When a random alloy of Mg2Ge0.486Si0.514 (Fm-3m) is calculated with DFT (r2SCAN), the mean nearest-neighbor Mg–Ge bond distance is 2.75 Å and the mean nearest-neighbor Mg–Si bond distance is 2.75 Å.

When a random solid solution of Al0.5Sc0.5B2 (P6/mmm) is calculated with DFT (r2SCAN), the mean nearest-neighbor Al–B bond distance is 2.45 Å and the mean nearest-neighbor Sc–B bond distance is 2.47 Å.

We ran r²SCAN+rVV10 on a random alloy of PbSe0.486Po0.514 (Fm-3m) and found that its mean nearest-neighbor Pb–Se bond distance is 3.13 Å and its mean nearest-neighbor Pb–Po bond distance is 3.28 Å.

We ran DFT (r2SCAN) on a random alloy of Y0.25Sr0.75B6 (Pm-3m) and found that its mean nearest-neighbor Y–B bond distance is 3.05 Å and its mean nearest-neighbor Sr–B bond distance is 3.06 Å.

We ran DFT (r2SCAN) on a random solid solution of ZrTiN (23.3% Zr) (Fm-3m) and found that its mean nearest-neighbor Zr–N bond distance is 2.21 Å and its mean nearest-neighbor Ti–N bond distance is 2.15 Å.

When a random solid solution of In0.667Sc5.333WO12 (R-3) is calculated with DFT (r2SCAN), the mean nearest-neighbor In–O bond distance is 2.18 Å and the mean nearest-neighbor Sc–O bond distance is 2.13 Å.

We ran DFT (r2SCAN) on a random solid solution of B0.933Ga0.067P (P63mc) and found that its mean nearest-neighbor B–P bond distance is 1.98 Å and its mean nearest-neighbor Ga–P bond distance is 2.22 Å.

We ran DFT (r2SCAN) on a random alloy of Gd1.5Y0.5Ti2O7 (Fd-3m) and found that its mean nearest-neighbor Gd–O bond distance is 2.43 Å and its mean nearest-neighbor Y–O bond distance is 2.41 Å.

When a random solid solution of (Bi0.875Cr0.125)2Te3 (R-3m) is calculated with r²SCAN+rVV10, the mean nearest-neighbor Bi–Te bond distance is 3.16 Å and the mean nearest-neighbor Cr–Te bond distance is 2.82 Å.

When a random solid solution of CaNi0.25Fe0.75Si2O6 (C2/c) is calculated with r²SCAN+U, the mean nearest-neighbor Ni–O bond distance is 2.09 Å and the mean nearest-neighbor Fe–O bond distance is 2.13 Å.